| Crystal | Space group | Theory | Result |
|---|---|---|---|
| Heusler Co2MnSb | Fm-3m | r2SCAN meta-GGA | Co 3d orbital occupancy per atom 8.0; mean energy of the filled cobalt 3d states measured from the Fermi level -2.25 eV; Mn 3d orbital occupancy per atom 5.7; mean energy of the filled manganese 3d states measured from the Fermi level -2.74 eV; Sb 5s orbital occupancy per atom 1.5; mean energy of the filled antimony 5s states measured from the Fermi level -11.31 eV |
| LaRhPtSb2 | P4/nmm | r2SCAN meta-GGA | La 5d orbital occupancy per atom 2.1; mean energy of the filled lanthanum 5d states measured from the Fermi level -2.57 eV; La 4f orbital occupancy per atom 0.2; mean energy of the filled lanthanum 4f states measured from the Fermi level -1.80 eV; Pt 5d orbital occupancy per atom 9.0; mean energy of the filled platinum 5d states measured from the Fermi level -4.03 eV |
| BaLaSb2S6 | P21/c | r2SCAN+rVV10 | Ba 5p orbital occupancy per atom 6.0; centroid of the occupied Ba 5p PDOS (E_VBM = 0) -12.76 eV; La 5d orbital occupancy per atom 1.8; La 4f orbital occupancy per atom 0.2; centroid of the occupied La 4f PDOS (E_VBM = 0) -1.94 eV; Sb 5s orbital occupancy per atom 1.8 |
| C6H6ClNO2 | P21/m | r2SCAN+rVV10 | N 2p orbital occupancy per atom 3.2; centroid of the occupied N 2p PDOS (E_VBM = 0) -6.41 eV; Cl 3p orbital occupancy per atom 5.7; centroid of the occupied Cl 3p PDOS (E_VBM = 0) -0.42 eV |